DFT results

We ran r²SCAN on the (001) facet of Sc-Pd-Zn compound ScPdZn (No. 63) and found that its vacuum work function is 3.97 eV.
We ran r²SCAN+D4 on the (0001) surface of PoS2 (R-3m) and found that its surface energy σ is 0.12 J/m^2.
When NaCa2GaCl6 (R3) is calculated with r²SCAN+rVV10, the number of electrons in occupied 4s states per Ga atom is 2.0, the VBM-referenced center of mass of the occupied Ga 4s partial DOS is -2.40 eV, the number of electrons in occupied 4p states per Ga atom is 0.8, the number of electrons in occupied 3p states per Cl atom is 5.7 and the VBM-referenced center of mass of the occupied Cl 3p partial DOS is -2.34 eV.
We ran r²SCAN+rVV10 on P2S3 (No. 4) and found that its net spin moment is 0.00 μB per atom.
When the palladium copper germanide Pd6Cu5Ge (No. 71) is calculated with r²SCAN, the electronic DOS at the Fermi energy is 0.23 per eV per atom.
When Ca2MgAg4Al3 (P-4m2) (on the lattice of Ca2MgAg4Ga3) is calculated with GGA-PBEsol, the bulk modulus B_0 is 62 GPa.
When La2CuSbS5 (No. 46) is calculated with r²SCAN+SOC, the valence-band spin splitting Δ_v is 0.00 meV, the k-linear spin-splitting coefficient of the valence band is 0.09 eV Å and the spin splitting Δ_CB is 36 meV.
When the calcium bismuth platinum oxide Ca2BiPtO6 (No. 14) is calculated with r²SCAN, the on-site magnetic moment m_Bi is 0.08 Bohr magnetons and the on-site magnetic moment m_Pt is 0.14 Bohr magnetons.
We ran r²SCAN+rVV10 on the Fr-In-Bi compound FrInBi2 (No. 15) and found that its Bi 6p-band center vs. E_F (occupied states) is -2.19 eV.
We ran r²SCAN+U on Ag4Ni3Sb2O10 (No. 12) and found that its magnitude of m_s(Ni) with SOC is 1.69 Bohr magnetons.
We ran r²SCAN on the silver chromium protactinium oxide AgCr2PaO8 (No. 119) and found that its mean net atomic charge of Ag from Bader analysis is 0.88 e, its mean net atomic charge of Cr from Bader analysis is 2.10 e, its mean net atomic charge of Pa from Bader analysis is 3.03 e and its mean net atomic charge of O from Bader analysis is -1.01 e.
When K3Tl4I8 (C2/m) is calculated with r²SCAN+rVV10, the closest Tl–I contact distance is 3.23 angstrom and the closest K–I contact distance is 3.46 angstrom.
When MAB phase Mo2AlB2 is calculated with r²SCAN, the ρλ product along the least favorable axis is 29.8 ×10⁻¹⁶ Ω m².
We ran r²SCAN on B2S3 (No. 9) and found that its number of electrons in occupied 2p states per B atom is 2.3, its number of electrons in occupied 3p states per S atom is 4.2 and its VBM-referenced center of mass of the occupied S 3p partial DOS is -4.38 eV.
When Hf(BH4)4 (No. 215) is calculated with r²SCAN+rVV10 shifted to the HSE06 gap, the refractive index in the long-wavelength limit is 1.69, the electronic dielectric constant is 2.84, the index of refraction n for 589 nm light is 1.71, the Abbe coefficient is 39, the direct optical absorption onset E_onset at 1 μm⁻¹ is 7.20 eV and the theoretical energy difference ΔE (absorption onset minus band gap) is 0.46 eV.
When the Hf-Pd-Zn-In compound HfPdZnIn (No. 216) is calculated with r²SCAN, the small-sphere absorption in water over the 400–700 nm range is 16 μm²/μm³ and the small-sphere absorption in water over the 700–1350 nm range is 5.0 μm²/μm³.